Computed values

r2SCAN+rVV10 gives Ba$_{2}$Nb$_{3}$O$_{10}$Sr$_{2}$ [I4/mmm] a ρ$_{calc}$ of 6.18 g cm⁻³, an E$_{coh}$ per atom of 6.52 eV atom⁻¹ and a DOS at E$_{F}$ of 0.23 per eV per atom.

r2SCAN+D4 gives 4H-AgI [P6$_{3}$mc] a ρ$_{calc}$ of 6.01 g cm⁻³ and a formation energy with respect to competing phases of -88 meV atom⁻¹. Measurements on AgI (α (hexagonal), P63mc) find a density of 5.683 g/cm³ (303 K).

r²SCAN gives H$_{6}$Hf$_{2}$Y [I4/mmm] a ρ$_{calc}$ of 8.77 g cm⁻³, a formation energy with respect to competing phases of 3 meV atom⁻¹, an E$_{coh}$ per atom of 4.05 eV atom⁻¹ and a DOS at E$_{F}$ of 0.16 per eV per atom.

r²SCAN predicts that BaSnZn [P6$_{3}$/mmc] has a ρ$_{calc}$ of 5.61 g cm⁻³, a formation energy with respect to competing phases of -27 meV atom⁻¹, an E$_{coh}$ per atom of 2.89 eV atom⁻¹ and a DOS at E$_{F}$ of 0.16 per eV per atom.

r2SCAN+rVV10 gives CGe$_{3}$Hf$_{5}$ [P6$_{3}$/mcm] a ρ$_{calc}$ of 12.28 g cm⁻³, a formation energy with respect to competing phases of -25 meV atom⁻¹, an E$_{coh}$ per atom of 6.82 eV atom⁻¹ and a DOS at E$_{F}$ of 0.51 per eV per atom.

r2SCAN+rVV10 gives Mg(OH)2 [Cm] a ρ$_{calc}$ of 2.50 g cm⁻³, a formation energy with respect to competing phases of 46 meV atom⁻¹ and an E$_{coh}$ per atom of 4.30 eV atom⁻¹. Measurements on Mg(OH)2 (P-3m1) find a cohesive energy of 2005.9 kJ/mol (enthalpy of atomisation at 298 K). Measurements on Mg(OH)2 (brucite, P-3m1) find a density of 2.4 g/cm³ (synthetic).

r2SCAN+rVV10 predicts that Bi$_{2}$Pb$_{3}$S$_{9}$Sn$_{3}$ [R3m] has a ρ$_{calc}$ of 6.46 g cm⁻³, a formation energy with respect to competing phases of 48 meV atom⁻¹ and an E$_{coh}$ per atom of 3.60 eV atom⁻¹.

r2SCAN+rVV10 predicts that LiNaPb$_{2}$ [R-3m] has a ρ$_{calc}$ of 7.18 g cm⁻³, a formation energy with respect to competing phases of 19 meV atom⁻¹, an E$_{coh}$ per atom of 2.50 eV atom⁻¹ and a DOS at E$_{F}$ of 0.11 per eV per atom.

r2SCAN+U predicts that Mn5H2F8 [Pmn21] has a ρ$_{calc}$ of 3.78 g cm⁻³ and a formation energy with respect to competing phases of 23 meV atom⁻¹.

r²SCAN predicts that AgAuLa [Pnma] has a ρ$_{calc}$ of 10.17 g cm⁻³, an E$_{coh}$ per atom of 4.04 eV atom⁻¹ and a DOS at E$_{F}$ of 0.61 per eV per atom.

r2SCAN+rVV10 gives I$_{2}$PbSn [R-3m] a ρ$_{calc}$ of 5.01 g cm⁻³, a formation energy with respect to competing phases of 384 meV atom⁻¹, an E$_{coh}$ per atom of 2.53 eV atom⁻¹ and a DOS at E$_{F}$ of 0.07 per eV per atom.

r2SCAN+rVV10 predicts that BaBe$_{2}$Se$_{3}$ [Cmcm] has a ρ$_{calc}$ of 4.81 g cm⁻³, a formation energy with respect to competing phases of 37 meV atom⁻¹ and an E$_{coh}$ per atom of 4.41 eV atom⁻¹.

r²SCAN predicts that RuSiTa [Ima2] has a ρ$_{calc}$ of 11.82 g cm⁻³, a formation energy with respect to competing phases of 28 meV atom⁻¹, an E$_{coh}$ per atom of 6.99 eV atom⁻¹ and a DOS at E$_{F}$ of 0.59 per eV per atom.

r²SCAN predicts that MgRh4As2 [P42/mnm] has a ρ$_{calc}$ of 8.83 g cm⁻³, an E$_{coh}$ per atom of 4.61 eV atom⁻¹ and a DOS at E$_{F}$ of 0.42 per eV per atom.

GGA-PBE predicts that KS$_{4}$SrV [P2$_{1}$] has a ρ$_{calc}$ of 2.60 g cm⁻³, a formation energy with respect to competing phases of -42 meV atom⁻¹ and an E$_{coh}$ per atom of 4.25 eV atom⁻¹.

r²SCAN predicts that Co$_{2}$H [Pnnm] has a ρ$_{calc}$ of 8.49 g cm⁻³, an E$_{coh}$ per atom of 3.86 eV atom⁻¹ and a DOS at E$_{F}$ of 0.514 per eV per atom.

GGA-PBEsol gives Pt$_{2}$Y [Fd-3m] a ρ$_{calc}$ of 14.53 g cm⁻³ and a DOS at E$_{F}$ of 0.51 per eV per atom.

GGA-PBE predicts that As$_{2}$Ba$_{3}$ [P4/mbm] has a ρ$_{calc}$ of 5.14 g cm⁻³, a formation energy with respect to competing phases of 112 meV atom⁻¹, an E$_{coh}$ per atom of 3.31 eV atom⁻¹ and a DOS at E$_{F}$ of 0.23 per eV per atom. In the lab, As2Ba3 (phase not stated) shows a density of 4.1 g/cm³ (288 K).

r2SCAN+rVV10 gives Br$_{2}$NNb [P2$_{1}$/m] a ρ$_{calc}$ of 4.79 g cm⁻³ and an E$_{coh}$ per atom of 4.67 eV atom⁻¹.

r²SCAN predicts that La4Nb3O12(AsO4) [P-4] has a ρ$_{calc}$ of 5.76 g cm⁻³, a formation energy with respect to competing phases of 5 meV atom⁻¹ and an E$_{coh}$ per atom of 6.69 eV atom⁻¹.

r2SCAN+rVV10 gives Ag$_{2}$In$_{2}$Se$_{6}$Si [Cc] a ρ$_{calc}$ of 5.58 g cm⁻³, a formation energy with respect to competing phases of -19 meV atom⁻¹ and an E$_{coh}$ per atom of 3.49 eV atom⁻¹. As measured, it has a density of 5.5941 g/cm³ (monoclinic, calculated from X-ray cell).

r2SCAN+U predicts that Ba$_{5}$Cr$_{2}$FeO$_{8}$ [Pmmm] has a ρ$_{calc}$ of 5.95 g cm⁻³ and a formation energy with respect to competing phases of 70 meV atom⁻¹.

r2SCAN+rVV10 gives NSr [C2/m] a ρ$_{calc}$ of 4.02 g cm⁻³, a formation energy with respect to competing phases of -29 meV atom⁻¹ and an E$_{coh}$ per atom of 4.11 eV atom⁻¹.

r2SCAN+U gives CrF$_{6}$PdRb [Imma] a ρ$_{calc}$ of 4.19 g cm⁻³ and a formation energy with respect to competing phases of 10 meV atom⁻¹.

r2SCAN+U predicts that Ba$_{2}$F$_{15}$Ni$_{3}$ [P1] has a ρ$_{calc}$ of 4.66 g cm⁻³ and a formation energy with respect to competing phases of 51 meV atom⁻¹.

GGA-PBEsol gives CsCl-type RuSc a ρ$_{calc}$ of 7.635 g cm⁻³, a mean distance to the closest neighbouring atom of 2.743 Å, an a-axis length of 3.167 Å and an average of the 8 shortest interatomic distances from the Sc site of 2.743 Å. In the lab, it shows a density of 7.4 g/cm³ (B2) and a = 3.203 Å (CsCl type).

r²SCAN gives HfTaRh4B4 [P1] a ρ$_{calc}$ of 11.75 g cm⁻³, a formation energy with respect to competing phases of 18 meV atom⁻¹, an E$_{coh}$ per atom of 6.80 eV atom⁻¹ and a DOS at E$_{F}$ of 0.34 per eV per atom.

r2SCAN+U predicts that Ni$_{2}$O$_{3}$ [Pbcn] has a ρ$_{calc}$ of 6.21 g cm⁻³ and a DOS at E$_{F}$ of 0.272 per eV per atom. Experiment gives Ni2O3 (phase not stated) a density of 4.83 g/cm³.

r²SCAN gives BiHgRb [P6$_{3}$/mmc] a ρ$_{calc}$ of 6.87 g cm⁻³, an E$_{coh}$ per atom of 1.56 eV atom⁻¹ and a DOS at E$_{F}$ of 0.07 per eV per atom.

GGA-PBE gives Al$_{2}$Ge$_{2}$La$_{3}$ [Immm] a ρ$_{calc}$ of 5.56 g cm⁻³, a formation energy with respect to competing phases of -7 meV atom⁻¹, an E$_{coh}$ per atom of 4.57 eV atom⁻¹ and a DOS at E$_{F}$ of 0.52 per eV per atom.

r²SCAN predicts that NaAlC [P4/nmm] has a ρ$_{calc}$ of 2.60 g cm⁻³, a formation energy with respect to competing phases of 186 meV atom⁻¹ and an E$_{coh}$ per atom of 4.04 eV atom⁻¹.

r2SCAN+D4 predicts that H$_{3}$O$_{2}$P [Cmc2$_{1}$] has a ρ$_{calc}$ of 1.35 g cm⁻³ and a formation energy with respect to competing phases of 91 meV atom⁻¹. In experiments on H3O2P (phase not stated), the density is 1.493 g/cm³ (292 K).